Calculations on CuZnS2 [I-42d] with r2SCAN meta-GGA yield a width of the transparency window above the lowest plasmon of 0.17 eV, a hyperbolic window width ΔE of 0.00 eV, a CIE 1976 a,b chroma of 29, a L* of 30, an a* value of 28 and a CIELAB b* of -6.